Simulation summary

Task: estimate the r2SCAN result for PdTe5 in P2/m.
Answer: elastic shear modulus 18 GPa and E 46 GPa

Task: estimate the r2SCAN with spin–orbit coupling result for hcp Ni in P63/mmc.
Answer: net spin magnetization 0.77 T
As measured, Ni (Fm-3m) has a saturation magnetisation of 0.641 T.

Task: estimate the r2SCAN+rVV10 with HSE06 band edges result for Nb on Th's site in ThNI in P4/nmm.
Answer: (+1/0) charge transition level above the VBM 1.82 eV, (+1/0) charge transition level below the CBM 1.90 eV, (0/−1) charge transition level above the VBM 3.26 eV and (0/−1) charge transition level below the CBM 0.45 eV

Q: What does r2SCAN+U give for AlO6Sr2W in I4/mmm?
A: The Al NQCC (absolute value) is 1.71 MHz, the highest NQR transition frequency for Al is 0.514 MHz, the principal EFG component Vzz at the W site is 7.59 ×10²¹ V/m² and the electric field gradient asymmetry η at the tungsten nucleus is 0.00.

Task: estimate the r2SCAN result for Ca2Ga12Rh in P4/mmm.
Answer: ħω_p 4.86 eV, Fermi velocity vF (rms) 7.43 ×10⁵ m/s, ρ·λ 17.4 ×10⁻¹⁶ Ω m², minimum plasma energy ħω_p 2.25 eV, ωp,max 5.74 eV and ρλ along the most favorable axis 12.9 ×10⁻¹⁶ Ω m²

Task: estimate the r2SCAN+rVV10 result for CH3N4NaO2 in P21/c.
Answer: formation energy relative to the convex hull 175 meV per atom, cohesive energy per atom 4.31 eV atom⁻¹ and mass per unit volume 1.97 g cm⁻³

Task: estimate the HSE06 result for silver aluminate in R3m.
Answer: ε∞ 4.66, refractive index 2.16, n_max − n_min 0.116, reflectance R (hν < Eg) 0.135 and high-frequency polarizability α∞ 5.62 Å³ per formula unit

Q: What does r2SCAN give for Nb3Be3Ga2 in Cmcm?
A: The principal EFG component Vzz at the Ga site is -5.61 ×10²¹ V/m², the electric field gradient asymmetry η at the gallium nucleus is 0.71, the Ga NQCC (absolute value) is 23.2 MHz and the highest NQR transition frequency for Ga is 12.5 MHz.

Task: estimate the HSE06 result for the (100) facet of Ge2La2NSc2 in I4/mmm (10.9 Å film).
Answer: theoretical band gap Eg 0.00 eV

Q: What does r2SCAN give for ClF2Y in Cmcm?
A: The formation energy relative to the convex hull is 6 meV per atom, the cohesive energy per atom is 5.65 eV atom⁻¹ and the mass per unit volume is 4.28 g cm⁻³.

Task: estimate the PBEsol result for Ag2As2CaLa in P-3m1.
Answer: enthalpy of formation -0.80 eV atom⁻¹

Task: estimate the r2SCAN result for Au2LaZn3 in P6/mmm.
Answer: principal EFG component Vzz at the La site 10.4 ×10²¹ V/m², electric field gradient asymmetry η at the lanthanum nucleus 0.00, La NQCC (absolute value) 51.7 MHz, highest NQR transition frequency for La 11.1 MHz, principal EFG component Vzz at the Zn site -3.62 ×10²¹ V/m² and electric field gradient asymmetry η at the zinc nucleus 0.64

Task: estimate the r2SCAN+rVV10 result for I4/mmm In(101) on F-43m BP(111)B, fit 2 (remark: this method failed a lab check: work of separation).
Answer: interface separation energy 1.61 J m-2

Task: estimate the r2SCAN result for Al7Cu16Er6 in Fm-3m.
Answer: electron population outside the atomic regions per formula unit 0.18

Q: What does r2SCAN+U give for nickel molybdate in Cmcm?
A: The rms vibrational amplitude of nickel along a single axis at T = 298 K is 0.075 angstrom, the rms vibrational amplitude of molybdenum along a single axis at T = 298 K is 0.070 angstrom and the rms vibrational amplitude of oxygen along a single axis at T = 298 K is 0.091 angstrom.

Q: What does r2SCAN+rVV10 give for AgS2 in C2/m (at 300 K)?
A: The median group velocity vg of the heat carriers in the direction of maximum thermal conductivity is 1.7 km/s and the median phonon scattering time for heat-carrying modes in the direction of best heat conduction is 9.7 ps.